Computed values

Compound  Space group  expt.  Functional  Abbe number ν<sub>d</sub> calculated with HSE06 bands  HSE06 high-frequency dielectric constant in the independent-particle approximation  Linear absorption coefficient at a wavelength of 193 nm from HSE06 hybrid-functional bands [per μm]
β′-MoO3  P21/c  MoO3 (Pnma): electronic permittivity = 5.31  HSE06 with independent particles  14.0  5.28  101.98